Pt5B2 (C2/m) by DFT (r2SCAN) => atomic volume 13.2 Å³/atom
orthorhombic KH$_{3}$Se$_{2}$O$_{6}$ (Pbcn) by BLYP => atomic volume 15.9 Å³/atom
cubic H$_{8}$N$_{2}$ClF (F-43m), at a pressure of 2.5 GPa by DFT (r2SCAN) => atomic volume 7.2 Å³/atom
orthorhombic Ni$_{2}$Co$_{3}$Mn (Amm2) by DFT (r2SCAN) (remark: doubtful) => atomic volume 11.2 Å³/atom